Calculated properties

| crystal | symmetry | system | functional | remark | result |
|---|---|---|---|---|---|
| tetragonal intermetallic Ta2Ti2WRu3 | No. 99 | 2/2 SL | PET-MAD-S 1.6 (machine-learned potential) | - | G_VRH 87.38 GPa; E_VRH 224.5 GPa; largest normal-mode wavenumber at the simulation cell's Brillouin-zone center 318.4 cm-1; Hill-averaged Poisson ratio 0.285; longitudinal wave velocity of the polycrystalline aggregate 4.805 km s⁻¹; polycrystalline transverse sound velocity 2.637 km s⁻¹ |
| trigonal ordered Ba0.5Sr0.5InP | No. 164 | - | MACE-MPA-0 (machine-learned potential) | - | G_VRH 21.37 GPa; E_VRH 53.96 GPa; elastic tensor component C11 68.77 GPa; elastic tensor component C12 20.75 GPa; elastic tensor component C13 24.54 GPa; elastic tensor component C33 63.99 GPa |
| cubic tantalum osmium antimonide (TaOsSb) | No. 216 | - | PET-MAD-S 1.6+D3(BJ) (machine-learned potential) | - | G_VRH 88.13 GPa; E_VRH 229.6 GPa; elastic tensor component C11 317.4 GPa; elastic tensor component C12 132.2 GPa; elastic tensor component C44 85.28 GPa; Hill-averaged Poisson ratio 0.303 |
| tetragonal YLa3O4Br2I2 | No. 107 | - | HSE06+D3(BJ) | - | G_VRH 30.78 GPa; E_VRH 75.15 GPa; largest normal-mode wavenumber at the simulation cell's Brillouin-zone center 566.7 cm-1; alloy formation enthalpy from the P4mm parent compounds Y2O2BrI and La2O2BrI 5.431 meV per atom; Hill-averaged Poisson ratio 0.221 |
| orthorhombic iridium copper nitride (IrCuN4) | No. 65 | - | SevenNet-l3i5 (machine-learned potential) | - | G_VRH 65.25 GPa; E_VRH 172.9 GPa; Hill-averaged Poisson ratio 0.325; longitudinal wave velocity of the polycrystalline aggregate 5.540 km s⁻¹; polycrystalline transverse sound velocity 2.821 km s⁻¹; elastic Debye temperature θ_D 429.5 K |
| monoclinic cesium scandium indium telluride (Cs2ScInTe4) | No. 5 | - | PET-OMat-S (machine-learned potential) | - | G_VRH 3.83 GPa; E_VRH 10.04 GPa; Hill-averaged Poisson ratio 0.309; longitudinal wave velocity of the polycrystalline aggregate 1.822 km s⁻¹; polycrystalline transverse sound velocity 0.958 km s⁻¹; elastic Debye temperature θ_D 88.69 K |
| trigonal rhodium germanide (RhGe4) | No. 152 | - | r²SCAN | - | G_VRH 54.55 GPa; E_VRH 140.2 GPa; elastic tensor component C11 173.3 GPa; elastic tensor component C12 78.77 GPa; elastic tensor component C13 68.66 GPa; elastic tensor component C33 201.9 GPa |
| trigonal TeBiCl | No. 156 | - | PBEsol+D3 | doubtful: it relaxed to a cell whose proportions differ from the given one's by over 8% | G_VRH 18.29 GPa; E_VRH 46.92 GPa; elastic tensor component C11 72.28 GPa; elastic tensor component C12 21.97 GPa; elastic tensor component C13 27.15 GPa |
| tetragonal Zn3S2Te | No. 119 | - | PET-OMat-S (machine-learned potential) | - | G_VRH 26.62 GPa; E_VRH 69.08 GPa; elastic tensor component C11 104.7 GPa; elastic tensor component C12 22.31 GPa; elastic tensor component C13 44.67 GPa; elastic tensor component C33 78.48 GPa |
| cubic barium lanthanum sulfide (BaLa2S4) | No. 227 | - | MACE-MPA-0+D3(BJ) (machine-learned potential) | - | G_VRH 3.18 GPa; E_VRH 9.32 GPa; elastic tensor component C11 44.31 GPa; elastic tensor component C12 43.22 GPa; elastic tensor component C44 8.18 GPa; largest normal-mode wavenumber at the simulation cell's Brillouin-zone center 273.3 cm-1 |
| Fe5CoPt6 | Immm | - | EAM (force field) | - | G_VRH 58.69 GPa; E_VRH 161.5 GPa; Hill-averaged Poisson ratio 0.376; longitudinal wave velocity of the polycrystalline aggregate 4.260 km s⁻¹; polycrystalline transverse sound velocity 1.900 km s⁻¹; elastic Debye temperature θ_D 272.6 K |
| TaZnGa2 | P4/mmm | - | PET-OMAD-S (machine-learned potential) | - | G_VRH 47.54 GPa; E_VRH 126.5 GPa; elastic tensor component C11 161.2 GPa; elastic tensor component C12 111.1 GPa; elastic tensor component C13 98.33 GPa; elastic tensor component C33 182.0 GPa |
| Hg3MgS2Se2 | Cmm2 | - | PBEsol | - | G_VRH 14.57 GPa; E_VRH 40.08 GPa; Hill-averaged Poisson ratio 0.376; longitudinal wave velocity of the polycrystalline aggregate 3.314 km s⁻¹; polycrystalline transverse sound velocity 1.479 km s⁻¹; elastic Debye temperature θ_D 166.8 K |
| tetragonal lithium strontium bismuth oxide (LiSr2BiO) | No. 123 | - | SG4 | - | G_VRH 36.92 GPa; E_VRH 88.06 GPa; elastic tensor component C11 101.0 GPa; elastic tensor component C12 21.02 GPa; elastic tensor component C13 29.48 GPa; elastic tensor component C33 70.81 GPa |
| NaGdSe2 | R-3m | - | PET-OMat-S (machine-learned potential) | - | G_VRH 21.99 GPa; E_VRH 55.27 GPa; elastic tensor component C11 83.47 GPa; elastic tensor component C12 24.97 GPa; elastic tensor component C13 20.97 GPa; elastic tensor component C33 50.69 GPa |
| monoclinic intermetallic BaCaNi | No. 11 | - | PBEsol | - | G_VRH 7.44 GPa; E_VRH 19.59 GPa; Hill-averaged Poisson ratio 0.317; longitudinal wave velocity of the polycrystalline aggregate 2.647 km s⁻¹; polycrystalline transverse sound velocity 1.369 km s⁻¹; elastic Debye temperature θ_D 142.3 K |
| tetragonal intermetallic Ti3Ni4 | No. 139 | - | PET-OMat-S (machine-learned potential) | - | G_VRH 55.43 GPa; E_VRH 148.3 GPa; elastic tensor component C11 191.2 GPa; elastic tensor component C12 148.5 GPa; elastic tensor component C13 110.5 GPa; elastic tensor component C33 250.0 GPa |
| MgIn2Se4 | I-4 | - | PET-OMat-S+D3(BJ) (machine-learned potential) | - | G_VRH 15.20 GPa; E_VRH 39.15 GPa; elastic tensor component C11 40.33 GPa; elastic tensor component C12 24.37 GPa; elastic tensor component C13 25.86 GPa; elastic tensor component C33 44.71 GPa |
| Ta8Co | I4/mmm | - | EAM (force field) | - | G_VRH 56.89 GPa; E_VRH 154.0 GPa; elastic tensor component C11 207.1 GPa; elastic tensor component C12 154.8 GPa; elastic tensor component C13 153.8 GPa; elastic tensor component C33 241.0 GPa |
| orthorhombic ordered Ge0.5Si0.5O2 | No. 65 | - | PET-OMAD-S (machine-learned potential) | - | G_VRH 164.5 GPa; E_VRH 407.0 GPa; Hill-averaged Poisson ratio 0.237; longitudinal wave velocity of the polycrystalline aggregate 9.498 km s⁻¹; polycrystalline transverse sound velocity 5.576 km s⁻¹; elastic Debye temperature θ_D 897.7 K |
| triclinic tantalum hafnium vanadium carbide (Ta4Hf3VC6) | No. 1 | - | SevenNet-l3i5 (machine-learned potential) | - | G_VRH 103.0 GPa; E_VRH 267.6 GPa; largest normal-mode wavenumber at the simulation cell's Brillouin-zone center 651.4 cm-1; alloy formation enthalpy from the C2/m parent compounds Ta2V2C3 and Ta2Hf2C3 26.38 meV per atom; Hill-averaged Poisson ratio 0.299; longitudinal wave velocity of the polycrystalline aggregate 5.314 km s⁻¹ |
| orthorhombic intermetallic Ca2Pt2Ga | No. 71 | - | PET-MAD-S 1.6 (machine-learned potential) | - | G_VRH 41.78 GPa; E_VRH 106.9 GPa; Hill-averaged Poisson ratio 0.279; longitudinal wave velocity of the polycrystalline aggregate 4.013 km s⁻¹; polycrystalline transverse sound velocity 2.221 km s⁻¹; elastic Debye temperature θ_D 266.3 K |
| tetragonal Cs3H2F | No. 139 | - | PET-MAD-S 1.6 (machine-learned potential) | - | G_VRH 8.49 GPa; E_VRH 20.74 GPa; relative energy E_rel (reference: Cmcm structure) 1.59 meV per atom; Hill-averaged Poisson ratio 0.221; longitudinal wave velocity of the polycrystalline aggregate 2.476 km s⁻¹; polycrystalline transverse sound velocity 1.481 km s⁻¹ |
| rhombohedral ordered MgS0.6Se0.2Te0.2 | No. 160 | - | MACE-MPA-0 (machine-learned potential) | - | G_VRH 16.00 GPa; E_VRH 43.32 GPa; elastic tensor component C11 74.79 GPa; elastic tensor component C12 37.10 GPa; elastic tensor component C13 33.19 GPa; elastic tensor component C33 87.12 GPa |
| orthorhombic TiAgNaRb2S4 | No. 21 | - | MACE-MPA-0+D3(BJ) (machine-learned potential) | - | G_VRH 10.16 GPa; E_VRH 26.59 GPa; Hill-averaged Poisson ratio 0.308; longitudinal wave velocity of the polycrystalline aggregate 3.387 km s⁻¹; polycrystalline transverse sound velocity 1.782 km s⁻¹; elastic Debye temperature θ_D 196.4 K |
| MnRh3Al2 | P4/mmm | - | MACE-MPA-0 (machine-learned potential) | not the ground state | G_VRH 96.60 GPa; E_VRH 248.6 GPa; elastic tensor component C11 301.8 GPa; elastic tensor component C12 123.6 GPa; elastic tensor component C13 152.9 GPa; elastic tensor component C33 283.5 GPa |
| trigonal potassium copper iridium hydride (K2CuIrH6) | No. 164 | - | PBEsol | - | G_VRH 12.88 GPa; E_VRH 33.39 GPa; elastic tensor component C11 41.86 GPa; elastic tensor component C12 13.16 GPa; elastic tensor component C13 0.31 GPa |
| monoclinic cesium nickel rhodium sulfide (Cs2NiRhS4) | No. 13 | 2/2 SL | PET-OMat-S (machine-learned potential) | - | G_VRH 23.86 GPa; E_VRH 62.67 GPa; Hill-averaged Poisson ratio 0.314; longitudinal wave velocity of the polycrystalline aggregate 4.139 km s⁻¹; polycrystalline transverse sound velocity 2.157 km s⁻¹; elastic Debye temperature θ_D 254.6 K |
| AlInSi2S6 | P312 | - | MACE-MPA-0+D3(BJ) (machine-learned potential) | - | G_VRH 18.37 GPa; E_VRH 46.14 GPa; elastic tensor component C11 138.8 GPa; elastic tensor component C12 44.08 GPa; elastic tensor component C13 5.39 GPa; elastic tensor component C33 19.82 GPa |
| tetragonal yttrium manganese cobalt silicide (Y2Mn3CoSi4) | No. 115 | - | r²SCAN | doubtful | G_VRH 87.03 GPa; E_VRH 210.0 GPa; elastic tensor component C11 201.2 GPa; elastic tensor component C12 74.73 GPa; elastic tensor component C13 75.15 GPa; elastic tensor component C33 220.5 GPa |
| trigonal TlSrO6I | No. 149 | - | PBEsol | - | G_VRH 33.55 GPa; E_VRH 88.47 GPa; elastic tensor component C11 168.6 GPa; elastic tensor component C12 99.77 GPa; elastic tensor component C13 46.50 GPa |
| tetragonal intermetallic Ag6HgGa | No. 123 | - | PET-MAD-S 1.6 (machine-learned potential) | - | G_VRH 21.65 GPa; E_VRH 59.62 GPa; elastic tensor component C11 96.58 GPa; elastic tensor component C12 72.58 GPa; elastic tensor component C13 73.04 GPa; elastic tensor component C33 97.66 GPa |